Simulation summary

Calculations on Si<sub>4</sub>Ta<sub>3</sub>Zr in Pm, #6 with GGA-PBE yield a unit cell volume (Z = 1) of 127.6 Å³.
With rigid-ion Morse (force field), we obtain for MgGeO3 in I4/mcm a unit cell volume (Z = 4) of 195.3 Å³.
Calculations on Sc3PS2 in Immm with r²SCAN yield a unit cell volume of 217.0 Å³ and a number of formula units Z of 2.
Calculations on antimony arsenide (SbAs) in Imm2, #44 with r²SCAN+D3(BJ) yield a unit cell volume (Z = 2) of 101.6 Å³.
With PBEsol+U, we obtain for BaFeO<sub>6</sub>Se in P312, #149 a unit cell volume of 120.4 Å³ and a number of atoms in the cell of 9.
Calculations on W2Co2BAs in Pmn21 with MACE-MPA-0 (machine-learned potential) yield a unit cell volume of 140.3 Å³, a number of formula units Z of 2 and a volume per atom of 11.69 Å³.
Calculations on Ga<sub>2</sub>InN<sub>4</sub>Y in I-4, #82 with r²SCAN yield a unit cell volume (Z = 2) of 221.7 Å³.
With PET-OMat-S (machine-learned potential), we obtain for ordered In<sub>0.1</sub>Ga<sub>0.1</sub>Al<sub>0.8</sub>P in Pm, #6 a unit cell volume (20 atoms) of 427.5 Å³.